Simulation summary

r2SCAN meta-GGA predicts that NaAgCd₂In₂S₆ [Pc, No. 7] ((2,2) superlattice) has a hole mass (harmonic mean over directions) of 0.897 m_e.

DFT-LDA gives Sr₂YAuO₆ [Fm3̄m, No. 225] (remark: doubtful) a hole mass (harmonic mean over directions) of 1.989 m_e.

MS2 gives Ca₂ScTaO₆ [P4/mmm, No. 123] (remark: doubtful) a hole mass (harmonic mean over directions) of 1.371 m_e.

DFT (PBEsol) gives ZrMoWO₈ [Cm, No. 8] (remark: doubtful) a hole mass (harmonic mean over directions) of 1.967 m_e.